BiInSeS2 (P21/m, No. 11)
functional: r²SCAN+rVV10
B/G: 1.80
speed of longitudinal sound waves: 3.25 km s⁻¹
S-wave velocity V_S: 1.84 km s⁻¹
average speed of sound: 2.05 km s⁻¹
Debye temperature: 205 K
κ_min: 0.44 W/(m K)

Ti4Cu3Au (P4mm, No. 99)
functional: DFT (r2SCAN)
remark: metallic, and in good metals electrons carry most of the heat
B/G: 2.31
speed of longitudinal sound waves: 5.38 km s⁻¹
S-wave velocity V_S: 2.82 km s⁻¹
average speed of sound: 3.15 km s⁻¹
Debye temperature: 382 K
κ_min: 1.0 W/(m K)

Y12Ni6Si (Im-3, No. 204)
functional: DFT (r2SCAN)
remark: metallic, and in good metals electrons carry most of the heat
B/G: 2.44
speed of longitudinal sound waves: 4.19 km s⁻¹
S-wave velocity V_S: 2.16 km s⁻¹
average speed of sound: 2.41 km s⁻¹
Debye temperature: 250 K
κ_min: 0.57 W/(m K)

ScGaO3 (R-3)
functional: DFT (r2SCAN)
B/G: 2.39
speed of longitudinal sound waves: 8.01 km s⁻¹
S-wave velocity V_S: 4.15 km s⁻¹
average speed of sound: 4.64 km s⁻¹
Debye temperature: 629 K
κ_min: 1.9 W/(m K)

Ta3RuAl2C (Fd-3m, No. 227)
functional: DFT (r2SCAN)
remark: metallic, and in good metals electrons carry most of the heat
B/G: 1.51
speed of longitudinal sound waves: 6.22 km s⁻¹
S-wave velocity V_S: 3.69 km s⁻¹
average speed of sound: 4.08 km s⁻¹
Debye temperature: 502 K
κ_min: 1.3 W/(m K)

CaScSb2 (R-3m, No. 166)
functional: r²SCAN+rVV10
remark: metallic, and in good metals electrons carry most of the heat
B/G: 3.01
speed of longitudinal sound waves: 3.97 km s⁻¹
S-wave velocity V_S: 1.90 km s⁻¹
average speed of sound: 2.14 km s⁻¹
Debye temperature: 209 K
κ_min: 0.47 W/(m K)

double perovskite La2MnTiO6
functional: r²SCAN+U
B/G: 2.21
speed of longitudinal sound waves: 6.42 km s⁻¹
S-wave velocity V_S: 3.41 km s⁻¹
average speed of sound: 3.81 km s⁻¹
Debye temperature: 485 K
κ_min: 1.3 W/(m K)

Ti2Ta3B6 (Cmmm, No. 65)
functional: DFT (r2SCAN)
remark: metallic, and in good metals electrons carry most of the heat
B/G: 1.19
speed of longitudinal sound waves: 7.55 km s⁻¹
S-wave velocity V_S: 4.76 km s⁻¹
average speed of sound: 5.24 km s⁻¹
Debye temperature: 716 K
κ_min: 2.0 W/(m K)